We ran r²SCAN+rVV10 with HSE06 band edges on the trigonal AlPO4(10-10)/orthorhombic Zn2PN3(100) heterojunction and found that its valence offset (film less substrate) is -6.86 eV and its conduction offset (film less substrate) is -3.23 eV. When Mg9Si5 (#148) is calculated with r2SCAN, the mean Bader charge (Mg) is 1.54 e and the mean Bader charge (Si) is -2.78 e.